Simulation summary

* tetragonal ZnP2 (001)/cubic C (100) stack: r2SCAN+rVV10 work of separation W_sep 1.54 J m-2, shortest film–substrate distance 1.90 Å, interface dipole (ID) -1.10 eV
* monoclinic Ti4GaSn [C2/m, no. 12]: r²SCAN real part ε_1 of the complex permittivity for 633 nm light 5.7, Im(ε) at 633 nm 23
* monoclinic NbOBr2Cl [C2, no. 5]: r2SCAN+rVV10 shear modulus G 11 GPa, Young's modulus E 28 GPa
* orthorhombic BaCa2MgTe4 [Cmcm, no. 63]: HSE06 theoretical E_g^dir 2.37 eV, theoretical E_g (with SOC) 1.86 eV, theoretical lowest direct bandgap including spin-orbit interaction 2.25 eV